- monoclinic BiHgSb (space group P2_1/m): r²SCAN+rVV10 intraband plasma frequency 2.55 eV, rms Fermi velocity ⟨v_F²⟩^(1/2) 6.63 ×10⁵ m/s, ρ_0λ product 54.5 ×10⁻¹⁶ Ω m², lowest Drude plasma frequency 2.42 eV, ħω_p (max) 2.66 eV, resistivity–mean free path product along the best axis 52.8 ×10⁻¹⁶ Ω m²
- cubic Ga16Ir7Ti6 (space group Fm-3m): DFT-r2SCAN intraband plasma frequency 2.27 eV, rms Fermi velocity ⟨v_F²⟩^(1/2) 2.78 ×10⁵ m/s, ρ_0λ product 28.6 ×10⁻¹⁶ Ω m²
- tetragonal Ca5InSn4 (space group P4/mmm): DFT-r2SCAN intraband plasma frequency 5.29 eV, rms Fermi velocity ⟨v_F²⟩^(1/2) 9.41 ×10⁵ m/s, ρ_0λ product 18.2 ×10⁻¹⁶ Ω m², lowest Drude plasma frequency 1.99 eV, ħω_p (max) 6.32 eV, resistivity–mean free path product along the best axis 13.1 ×10⁻¹⁶ Ω m²
- trigonal F9K3LiZn2 (space group P-3m1): DFT-r2SCAN intraband plasma frequency 0.93 eV, rms Fermi velocity ⟨v_F²⟩^(1/2) 1.55 ×10⁵ m/s, ρ_0λ product 92.9 ×10⁻¹⁶ Ω m², lowest Drude plasma frequency 0.57 eV, ħω_p (max) 1.06 eV, resistivity–mean free path product along the best axis 72.1 ×10⁻¹⁶ Ω m²
- orthorhombic CrNiRh2 (space group Pmmm): DFT-r2SCAN intraband plasma frequency 5.01 eV, rms Fermi velocity ⟨v_F²⟩^(1/2) 3.35 ×10⁵ m/s, ρ_0λ product 7.13 ×10⁻¹⁶ Ω m², lowest Drude plasma frequency 4.37 eV, ħω_p (max) 5.84 eV, resistivity–mean free path product along the best axis 5.53 ×10⁻¹⁶ Ω m²
- orthorhombic Ni2Sc3Si2 (space group Pbcm): DFT-r2SCAN intraband plasma frequency 2.19 eV, rms Fermi velocity ⟨v_F²⟩^(1/2) 1.91 ×10⁵ m/s, ρ_0λ product 21.1 ×10⁻¹⁶ Ω m², lowest Drude plasma frequency 1.86 eV, ħω_p (max) 2.71 eV, resistivity–mean free path product along the best axis 15.3 ×10⁻¹⁶ Ω m²
- tetragonal Ag2Cs2F7K (space group I4/mmm): DFT-r2SCAN intraband plasma frequency 2.27 eV, rms Fermi velocity ⟨v_F²⟩^(1/2) 4.14 ×10⁵ m/s, ρ_0λ product 40.2 ×10⁻¹⁶ Ω m², lowest Drude plasma frequency 0.05 eV, ħω_p (max) 2.78 eV, resistivity–mean free path product along the best axis 26.8 ×10⁻¹⁶ Ω m²
- monoclinic N2SnTe2 (space group C2/m): r²SCAN+rVV10 intraband plasma frequency 1.11 eV, rms Fermi velocity ⟨v_F²⟩^(1/2) 2.33 ×10⁵ m/s, ρ_0λ product 105 ×10⁻¹⁶ Ω m², lowest Drude plasma frequency 0.13 eV, ħω_p (max) 1.37 eV, resistivity–mean free path product along the best axis 68.7 ×10⁻¹⁶ Ω m²